Calculated properties

Zr2Ni2Rh4B in I4/mmm; DFT (r2SCAN); B 2p orbital occupancy per atom 2.5; occupied B 2p band center relative to the Fermi level -4.84 eV
DyRh2Si2 in I4/mmm; DFT (r2SCAN); Dy 5d orbital occupancy per atom 2.1; occupied Dy 5d band center relative to the Fermi level -3.00 eV; Rh 4d orbital occupancy per atom 8.4; occupied Rh 4d band center relative to the Fermi level -3.48 eV; Si 3p orbital occupancy per atom 2.8; occupied Si 3p band center relative to the Fermi level -4.05 eV
C7H8FNO2S in P21/c; r²SCAN+rVV10; C 2p orbital occupancy per atom 2.9; centroid of the occupied C 2p PDOS (E_VBM = 0) -4.68 eV; H 1s orbital occupancy per atom 0.6; centroid of the occupied H 1s PDOS (E_VBM = 0) -5.73 eV; O 2p orbital occupancy per atom 4.8; centroid of the occupied O 2p PDOS (E_VBM = 0) -3.29 eV
tetragonal Ta in P-421m; DFT (r2SCAN); Ta 5d orbital occupancy per atom 4.0; occupied Ta 5d band center relative to the Fermi level -1.82 eV
LaMnZn11 in C2/m; DFT (r2SCAN); La 5d orbital occupancy per atom 3.4; occupied La 5d band center relative to the Fermi level -2.17 eV; La 4f orbital occupancy per atom 0.2; occupied La 4f band center relative to the Fermi level -1.81 eV; Mn 3d orbital occupancy per atom 5.8; occupied Mn 3d band center relative to the Fermi level -3.13 eV
Mg2RhPt5 in Pbam; DFT (r2SCAN); Rh 4d orbital occupancy per atom 8.4; occupied Rh 4d band center relative to the Fermi level -2.35 eV; Pt 5d orbital occupancy per atom 9.1; occupied Pt 5d band center relative to the Fermi level -3.42 eV
Sr6PdPt in Amm2; r²SCAN+rVV10; Pd 4d orbital occupancy per atom 9.7; occupied Pd 4d band center relative to the Fermi level -2.83 eV; Pt 5d orbital occupancy per atom 9.6; occupied Pt 5d band center relative to the Fermi level -2.92 eV
Au6In2Ga in P-3m1; DFT (r2SCAN); Ga 4s orbital occupancy per atom 1.4; occupied Ga 4s band center relative to the Fermi level -6.70 eV; Ga 4p orbital occupancy per atom 2.1; occupied Ga 4p band center relative to the Fermi level -4.28 eV
MnAu8In2 in C2/m; DFT (r2SCAN); Mn 3d orbital occupancy per atom 5.5; occupied Mn 3d band center relative to the Fermi level -3.64 eV; Au 5d orbital occupancy per atom 9.7; occupied Au 5d band center relative to the Fermi level -4.70 eV; In 5s orbital occupancy per atom 1.3; occupied In 5s band center relative to the Fermi level -6.38 eV
Cs2SrPu2O7 in Aem2; r²SCAN+U; Cs 5p orbital occupancy per atom 5.9; centroid of the occupied Cs 5p PDOS (E_VBM = 0) -7.57 eV; Pu 6d orbital occupancy per atom 1.6; centroid of the occupied Pu 6d PDOS (E_VBM = 0) -3.20 eV; Pu 5f orbital occupancy per atom 4.7; centroid of the occupied Pu 5f PDOS (E_VBM = 0) -1.70 eV
BaGeF in R-3m; DFT (r2SCAN); F 2p orbital occupancy per atom 5.7; occupied F 2p band center relative to the Fermi level -6.36 eV
Sr2NbO3N in Cmcm; DFT (r2SCAN); Nb 4d orbital occupancy per atom 2.7; centroid of the occupied Nb 4d PDOS (E_VBM = 0) -3.99 eV; O 2p orbital occupancy per atom 5.2; centroid of the occupied O 2p PDOS (E_VBM = 0) -2.83 eV; N 2p orbital occupancy per atom 4.2; centroid of the occupied N 2p PDOS (E_VBM = 0) -2.31 eV
BiAlO3 in I4/mcm; DFT (r2SCAN); Bi 6s orbital occupancy per atom 1.8; centroid of the occupied Bi 6s PDOS (E_VBM = 0) -8.46 eV; Bi 6p orbital occupancy per atom 1.2; centroid of the occupied Bi 6p PDOS (E_VBM = 0) -3.90 eV; Al 3p orbital occupancy per atom 0.7; centroid of the occupied Al 3p PDOS (E_VBM = 0) -4.76 eV
CaNi2Fe(PO4)3 in Imma; r²SCAN+U; O 2p orbital occupancy per atom 5.1; centroid of the occupied O 2p PDOS (E_VBM = 0) -3.41 eV
CsGdCoO3 in Cmcm; r²SCAN+U; Cs 5p orbital occupancy per atom 5.9; centroid of the occupied Cs 5p PDOS (E_VBM = 0) -8.42 eV; Gd 5d orbital occupancy per atom 1.3; centroid of the occupied Gd 5d PDOS (E_VBM = 0) -3.29 eV; Gd 4f orbital occupancy per atom 7.1; centroid of the occupied Gd 4f PDOS (E_VBM = 0) -3.08 eV
Sc4PtGaO in Cmcm; DFT (r2SCAN); Sc 3d orbital occupancy per atom 1.7; occupied Sc 3d band center relative to the Fermi level -2.03 eV; Pt 5d orbital occupancy per atom 9.0; occupied Pt 5d band center relative to the Fermi level -3.42 eV; Ga 4s orbital occupancy per atom 1.3; occupied Ga 4s band center relative to the Fermi level -6.31 eV
Ba2AgIn2 in C2/m; DFT (r2SCAN); In 5p orbital occupancy per atom 2.8; occupied In 5p band center relative to the Fermi level -1.62 eV
K4CuSi2O7 in P-1; r²SCAN+U; K 3p orbital occupancy per atom 6.0; centroid of the occupied K 3p PDOS (E_VBM = 0) -12.40 eV; Cu 3d orbital occupancy per atom 9.3; centroid of the occupied Cu 3d PDOS (E_VBM = 0) -3.62 eV; Si 3p orbital occupancy per atom 0.9; centroid of the occupied Si 3p PDOS (E_VBM = 0) -4.17 eV
Mo2Rh3Ir3 in Amm2; DFT (r2SCAN); Mo 4d orbital occupancy per atom 5.1; occupied Mo 4d band center relative to the Fermi level -3.56 eV; Rh 4d orbital occupancy per atom 8.2; occupied Rh 4d band center relative to the Fermi level -3.49 eV; Ir 5d orbital occupancy per atom 7.8; occupied Ir 5d band center relative to the Fermi level -4.01 eV
VWC in P3m1; DFT (r2SCAN); V 3d orbital occupancy per atom 3.8; occupied V 3d band center relative to the Fermi level -2.71 eV; W 5d orbital occupancy per atom 4.8; occupied W 5d band center relative to the Fermi level -3.64 eV; C 2p orbital occupancy per atom 3.3; occupied C 2p band center relative to the Fermi level -5.48 eV
MgCoO(PO4) in P-1; r²SCAN+U; Co 3d orbital occupancy per atom 6.8; centroid of the occupied Co 3d PDOS (E_VBM = 0) -4.75 eV; P 3p orbital occupancy per atom 1.0; centroid of the occupied P 3p PDOS (E_VBM = 0) -5.77 eV; O 2p orbital occupancy per atom 5.1; centroid of the occupied O 2p PDOS (E_VBM = 0) -3.43 eV
Eu3TaAs3O in Pnma; r²SCAN+rVV10; Eu 5d orbital occupancy per atom 1.4; occupied Eu 5d band center relative to the Fermi level -3.94 eV; Eu 4f orbital occupancy per atom 6.8; occupied Eu 4f band center relative to the Fermi level -0.33 eV; Ta 5d orbital occupancy per atom 3.5; occupied Ta 5d band center relative to the Fermi level -3.83 eV
PaCu4Si3 in P4/mmm; DFT (r2SCAN); Pa 6d orbital occupancy per atom 3.4; occupied Pa 6d band center relative to the Fermi level -3.45 eV; Pa 5f orbital occupancy per atom 1.7; occupied Pa 5f band center relative to the Fermi level -1.18 eV; Cu 3d orbital occupancy per atom 9.7; occupied Cu 3d band center relative to the Fermi level -3.75 eV
AgCuIn2Te4 in I-4; r²SCAN+rVV10; In 5p orbital occupancy per atom 1.7; Te 5s orbital occupancy per atom 1.7; centroid of the occupied Te 5s PDOS (E_VBM = 0) -11.48 eV; Te 5p orbital occupancy per atom 4.5; centroid of the occupied Te 5p PDOS (E_VBM = 0) -2.96 eV
K2PbO2 in P-1; DFT (r2SCAN); O 2p orbital occupancy per atom 5.1; centroid of the occupied O 2p PDOS (E_VBM = 0) -1.43 eV
NaTlCeF6 in P-31c; DFT (r2SCAN); Tl 6s orbital occupancy per atom 1.9; centroid of the occupied Tl 6s PDOS (E_VBM = 0) -1.28 eV; Tl 6p orbital occupancy per atom 0.3; centroid of the occupied Tl 6p PDOS (E_VBM = 0) -2.72 eV; Ce 5d orbital occupancy per atom 1.2; centroid of the occupied Ce 5d PDOS (E_VBM = 0) -3.16 eV
Ni6GaSb in P4/mmm; DFT (r2SCAN); Ni 3d orbital occupancy per atom 8.9; occupied Ni 3d band center relative to the Fermi level -1.93 eV; Ga 4s orbital occupancy per atom 1.3; occupied Ga 4s band center relative to the Fermi level -7.47 eV; Ga 4p orbital occupancy per atom 2.5; occupied Ga 4p band center relative to the Fermi level -4.31 eV
Sc3WMn8 in P1; DFT (r2SCAN); Sc 3d orbital occupancy per atom 2.0; occupied Sc 3d band center relative to the Fermi level -1.58 eV; W 5d orbital occupancy per atom 5.3; occupied W 5d band center relative to the Fermi level -1.70 eV; Mn 3d orbital occupancy per atom 5.7; occupied Mn 3d band center relative to the Fermi level -2.90 eV
LaScZn2In2 in P3m1; DFT (r2SCAN); Zn 3d orbital occupancy per atom 9.9; occupied Zn 3d band center relative to the Fermi level -7.45 eV; In 5s orbital occupancy per atom 1.3; occupied In 5s band center relative to the Fermi level -5.91 eV; In 5p orbital occupancy per atom 2.9; occupied In 5p band center relative to the Fermi level -2.11 eV
Pd6AlSn in P4/mmm; DFT (r2SCAN); Pd 4d orbital occupancy per atom 9.3; occupied Pd 4d band center relative to the Fermi level -2.73 eV; Al 3p orbital occupancy per atom 1.9; occupied Al 3p band center relative to the Fermi level -3.86 eV; Sn 5s orbital occupancy per atom 1.4; occupied Sn 5s band center relative to the Fermi level -7.42 eV
La2RuAl in Cm; DFT (r2SCAN); La 5d orbital occupancy per atom 2.1; occupied La 5d band center relative to the Fermi level -1.62 eV; La 4f orbital occupancy per atom 0.2; occupied La 4f band center relative to the Fermi level -1.56 eV; Ru 4d orbital occupancy per atom 7.4; occupied Ru 4d band center relative to the Fermi level -2.14 eV
Rb2VCl4 in I4/mmm; r²SCAN+U+rVV10; Rb 4p orbital occupancy per atom 6.0; centroid of the occupied Rb 4p PDOS (E_VBM = 0) -10.48 eV; V 3d orbital occupancy per atom 3.6; centroid of the occupied V 3d PDOS (E_VBM = 0) -0.97 eV; Cl 3p orbital occupancy per atom 5.7; centroid of the occupied Cl 3p PDOS (E_VBM = 0) -3.26 eV